Simulation summary

CaMg2As2 (P-3m1) was studied in r2SCAN, where its mean phonon frequency (Ca) equals 158 cm-1, its mean phonon frequency (Mg) equals 243 cm-1 and its mean phonon frequency (As) equals 150 cm-1.
A neutral barium self-interstitial (Ba$_\text{i}$) in Ba$_{3}$Sc$_{2}$O$_{7}$ (I4/mmm, #139) (24 atoms per supercell, pure elements as reference) was studied in SCAN+rVV10 (remark: doubtful: it includes the strain energy of another functional's geometry), where its defect formation energy equals -2.92 eV.
the rhombohedral La$_{4}$Ti$_{3}$O$_{12}$(10-14)/cubic GaAs(100) heterojunction was studied in r2SCAN+rVV10 with HSE06 band edges, where its valence offset (film less substrate) equals -3.69 eV and its conduction offset (film less substrate) equals -0.497 eV.
LaInO$_{3}$/YLuO$_{3}$, (001) orientation, at the in-plane lattice constant of BaSn$_{0.5}$Ti$_{0.5}$O$_{3}$ was studied in a dielectric-dependent hybrid with spin–orbit coupling, where its hole barrier from the first layer into the second equals -0.145 eV, its computed first layer's gap equals 4.87 eV and its computed second layer's gap equals 6.36 eV.
Within r2SCAN+U, Sr$_{2}$V$_{2}$OF$_{10}$ (Cmce, #64) is found to have a magnetisation of 0.11 T and a spin polarisation at Fermi level of 100 %.
Within r2SCAN+rVV10 with HSE06 band edges, C2/m AlNbO4(110) on Ama2 Sr2SnS4(100) is found to have a valence offset (film less substrate) of -1.67 eV and a conduction offset (film less substrate) of -0.136 eV.
Within r2SCAN, Na$_{2}$AgCl$_{3}$ (Immm, #71) ((001) biaxial strain, ε = +2%) is found to have a lowest optical phonon at the zone centre (negative if imaginary) of 55.84 cm⁻¹.
InSeCl (Pmmn) was studied in HSE06+D3, where its computed least direct gap equals 1.67 eV, its density equals 5.09 g/cm³ and its energy above competing phases equals 50 meV/atom. In the lab, InSeCl (CdCl2 type, R-3m) shows a density of 4.52 g/cm³ (experimental density, not X-ray).
K$_{2}$In$_{2}$I$_{5}$Br (P1, #1) was studied in LDA, where its computed band gap equals 0.84 eV.
Within r2SCAN, the (111) surface of AlHfTaO6 (Pbcn) is found to have a surface energy of 1.43 J/m².
Within HSE06, Tb$_{5}$Br$_{8}$ (C2/m, #12) (remark: 4f moments left out) is found to have a sizes of the largest moments within atomic spheres (Tb) of 0.38 μB.
BaAs$_{2}$P (C2/m, #12) was studied in HSE06 with spin–orbit coupling, where its undoped conductivity over relaxation time (best conducting, 600 K) equals 0.0017 ×10¹⁸ per Ω m s, its undoped conductivity over relaxation time (best conducting, 900 K) equals 0.053 ×10¹⁸ per Ω m s, its undoped conductivity over relaxation time (second, 600 K) equals 0.00061 ×10¹⁸ per Ω m s, its undoped conductivity over relaxation time (second, 900 K) equals 0.022 ×10¹⁸ per Ω m s, its undoped conductivity over relaxation time (third, 600 K) equals 0.00045 ×10¹⁸ per Ω m s and its undoped conductivity over relaxation time (third, 900 K) equals 0.015 ×10¹⁸ per Ω m s.